Computed values

compound, symmetry, theory, result
Ag4 Al6 Ca1, "P6̄m2, #187", r²SCAN, Ag–Al nearest-neighbor distance 2.61 Å; Ca–Ag nearest-neighbor distance 3.34 Å
Fe1 K1 O8 Ti3, "Cm, #8", r2SCAN+U, largest local moment 3.96 Bohr magnetons; volume magnetization μ_0M 0.00 T; E(lowest non-FM order) − E(FM) -2 meV per magnetic atom